TiO2 (101) (I41/amd)/tetragonal IrO2 (100) stack / r2SCAN+rVV10 (remark: it rests on a soft mode; an idealized interface; this method failed its lab check) / reciprocal of the relaxed-ion interface capacitance per unit area -0.2 m²/F / relaxed-ion EOT penalty -0.1 angstrom